Compound; Space group; Theory; Result
Ag1 Hf1 N1 Zr2; P4/mmm; DFT (r2SCAN); "wavelength (dip in reflectance) 560 nm; reflectance (dip in reflectance) 48 %"
Co4 Fe1 Ni4; I4/mmm; DFT (r2SCAN); "electrons per atom (filled shells, Fe 3d) 6.7; band centre from the Fermi level (filled shells, Fe 3d) -3.22 eV; electrons per atom (filled shells, Co 3d) 7.7; band centre from the Fermi level (filled shells, Co 3d) -2.86 eV; electrons per atom (filled shells, Ni 3d) 8.8; band centre from the Fermi level (filled shells, Ni 3d) -2.30 eV"